MgNiTh₂N₄ (Pmm2, no. 25) was studied in PBEsol, where its volume per atom equals 14.6 Å³/atom.